First-principles data

Within r²SCAN with HSE06 band edges, a chlorine substitutional on oxygen in AgMoO2(PO4) (space group P21/c) (4e (0.04, 0.16, 0.76)) is found to have a unpaired electrons (charge +1) of 0.00 and a unpaired electrons (charge 0) of 1. Within PBEsol, Nd3Ni13B2 (space group P6/mmm) is found to have a formation energy of -0.38 eV per atom. A (110) film of GdPdBi (about 12 Å thick, with Y for the outermost Gd) was studied in HSE12s, where its theoretical band gap equals 0.00 eV. A self-localized electron in orthorhombic Ag2SO4 was studied in r2SCAN (remark: no self-trapped carrier was found), where its trapping energy equals 0.00 eV.